Simulation summary

We ran DFT-r2SCAN on MgScZrN3 (space group R3m) and found that its magnetic moment is 0.00 μB/formula unit.

When thorium oxyfluoride (ThOF2) (space group P-3c1, trigonal) is calculated with r²SCAN+rVV10, the magnetic moment is 0.00 μB/formula unit.

We ran HSE06+D3 on CuSbTeSe (space group P3m1, trigonal) and found that its magnetic moment is 0.00 μB/formula unit.

We ran DFT-r2SCAN on Zr3CoN (space group Cmcm, orthorhombic) (remark: the magnetic order is undecided) and found that its magnetic moment is 0.78 μB/formula unit.

When Li2AgNbO4 (space group Pmn2_1, orthorhombic) is calculated with DFT-r2SCAN, the magnetic moment is 0.00 μB/formula unit.

We ran DFT-r2SCAN on HfMnIrRh (space group F-43m) and found that its magnetic moment is 4.99 μB/formula unit.

We ran r²SCAN+rVV10 on AcZnGe (space group P-6m2, hexagonal) and found that its magnetic moment is 0.20 μB/formula unit.

When ScTa4Fe5 (space group P4/mmm, tetragonal) is calculated with HISS (remark: other calculations of this phase find no net moment), the magnetic moment is 3.00 μB/formula unit.

We ran DFT-r2SCAN on Ni5Ge2 (space group P63cm) and found that its magnetic moment is 0.00 μB/formula unit.

We ran r²SCAN+rVV10 on Ni2TeS (space group P-6m2, hexagonal) and found that its magnetic moment is 0.00 μB/formula unit.

When Ca3Tb7Ga2Si4 (space group C2, monoclinic) is calculated with DFT-r2SCAN (remark: 4f moments left out), the magnetic moment is 0.97 μB/formula unit.

We ran r²SCAN+rVV10 on InAlNbSe5 (space group P1, triclinic) and found that its magnetic moment is 0.00 μB/formula unit.

When KMo2Cl5F2 (space group C2, monoclinic) is calculated with DFT-r2SCAN, the magnetic moment is 0.00 μB/formula unit.

We ran HSE06+D3 on RuW17Se36 (space group Amm2) and found that its magnetic moment is 0.00 μB/formula unit.

We ran DFT-r2SCAN on CaAuSb (space group P6_3mc, hexagonal) and found that its magnetic moment is 0.00 μB/formula unit.

When PrCu2Sn2 (space group P4/nmm, tetragonal) is calculated with PBEsol+SOC (remark: other calculations of this phase find no net moment), the magnetic moment is 2.14 μB/formula unit.

We ran r²SCAN+U on MnIn4Cr3O14 (space group R-3, rhombohedral) and found that its magnetic moment is 9.00 μB/formula unit.

We ran LDA (VWN) on rock-salt neodymium monoselenide (remark: other calculations of this phase find no net moment) and found that its magnetic moment is 3.75 μB/formula unit.

When tetragonal Fe2As (space group P4/nmm) is calculated with OFR2, the magnetic moment is 0.00 μB/formula unit.

When MgPt15Si8 (space group I-4m2, tetragonal) is calculated with DFT-r2SCAN, the magnetic moment is 0.00 μB/formula unit.

When ThCu4Ag (space group F-43m, cubic) is calculated with DFT-r2SCAN, the magnetic moment is 0.00 μB/formula unit.

When KCu2NiF7 (space group C2/c, monoclinic) is calculated with PBE+U, the magnetic moment is 0.00 μB/formula unit.

We ran DFT-HSE06 on scheelite-type scandium vanadate (space group I4_1/a, tetragonal) and found that its magnetic moment is 0.00 μB/formula unit.

When Mn5Fe2S8 (space group Aea2, orthorhombic) is calculated with DFT-r2SCAN, the magnetic moment is 15.0 μB/formula unit.

We ran r²SCAN+U on ZnMnF4 (space group Cmmm, orthorhombic) and found that its magnetic moment is 0.00 μB/formula unit.

When CoFe6Ni7 (space group P4/mmm, tetragonal) is calculated with DFT-r2SCAN (remark: another spin order may be lower), the magnetic moment is 23.43 μB/formula unit.

When Fe4O5F3 (space group P1, triclinic) is calculated with r²SCAN+U, the magnetic moment is 0.00 μB/formula unit.

We ran vdW-DF-C09 on CaCuF6 (space group R-3) (remark: another spin order may be lower) and found that its magnetic moment is 1.00 μB/formula unit.

When Ni2RhIn (space group F-43m, cubic) is calculated with DFT-r2SCAN, the magnetic moment is 1.1 μB/formula unit.

We ran DFT (LDA) on SbVCl4I4 (space group Pmmm) (remark: another spin order may be lower) and found that its magnetic moment is 0.78 μB/formula unit.

We ran DFT-PBE on PdTiF8 (space group Imm2, orthorhombic) and found that its magnetic moment is 0.00 μB/formula unit.

We ran DFT-HSE06 on Ac2ZnZrO6 (space group R-3, rhombohedral) and found that its magnetic moment is 0.00 μB/formula unit.